Computed values

* (0001) BiSbTeSe2 surface (R3m, No. 160): r²SCAN+rVV10 surface energy 0.2 J m-2
* WNi2 (P6/mmm), (10-10) surface, 7.0 Å film: HSE06 (remark: doubtful: it includes the strain energy of another functional's geometry) surface energy 2.8 J m-2
* (10-10) Ru5W surface (P-62m, No. 189), 16.3 Å thick film: HSE06 (remark: doubtful: it includes the strain energy of another functional's geometry) surface energy 3.6 J m-2
* (10-1) BiIn2BaSb surface (P2/m, No. 10): r²SCAN+rVV10 surface energy 0.4 J m-2
* (111) Fe4Bi2O9 surface (Pbam, No. 55): r2SCAN surface energy 1.0 J m-2
* Fe4GaAl3 (Pmmm), (112) surface: r2SCAN surface energy 1.5 J m-2
* (113) Ag2Li3NaSb2 surface (P-4m2, No. 115): r²SCAN+rVV10 surface energy 0.7 J m-2
* Cu2HgSiSe4 (I-42m), (101) surface: r2SCAN surface energy 0.4 J m-2
* C2ONSF (Pca21), (103) surface: r²SCAN+D4 surface energy 0.1 J m-2
* (010) In4Pd5Ba2 surface (Fmmm, No. 69), terminated by a half-occupied layer of Ba2Pd, with 2 In beneath: r2SCAN surface energy 0.8 J m-2
* (10-10) Cu7Ni2 surface (P-31m, No. 162), 11.2 Å thick film: r2SCAN surface energy 2.1 J m-2
* P2S7 (P21/c), (010) surface, ending in S over S, S, S and S: r²SCAN+rVV10 surface energy 0.1 J m-2
* RuNiCuAl2 (I4mm), (100) surface, 8.9 Å film: LDA (VWN) (remark: doubtful: it includes the strain energy of another functional's geometry) surface energy 2.6 J m-2
* (310) Ru3PaC surface (Pm-3m, No. 221): r²SCAN+rVV10 surface energy 2.4 J m-2
* (10-11) PdPo surface (P63/mmc, No. 194): r2SCAN surface energy 0.6 J m-2
* rutile TiO2 (P42/mnm), (301) surface: r2SCAN surface energy 1.1 J m-2 [lab value: TiO2 (rutile, P42/mnm): mean surface energy = 2.2 J/m² (anhydrous surface)]
* BaAg2SnSe2S2 (C2), (10-1) surface, ending in SeS over Ag: r²SCAN+rVV10 surface energy 0.5 J m-2
* CoNiInSb (P21), (100) surface, 14.6 Å film: MACE-MPA-0 (machine-learned potential) surface energy 0.5 J m-2
* (010) IrCeSb surface (Pnma, No. 62), 6.8 Å thick film: r2SCAN surface energy 1.1 J m-2
* (021) C8N2F4 surface (C2, No. 5): r²SCAN+rVV10 (remark: may be polar) surface energy 0.2 J m-2
* (10-12) Bi2SrO6 surface (P-31m, No. 162): r²SCAN+rVV10 surface energy 1.2 J m-2
* BeGeAs2 (I-42d), (112) surface: r²SCAN+rVV10 (remark: may be polar) surface energy 1.2 J m-2
* (111) vanadyl arsenate surface (Cc, No. 9): r2SCAN surface energy 0.6 J m-2
* chalcopyrite ZnSnP2 (I-42d), (100) surface: r2SCAN surface energy 0.8 J m-2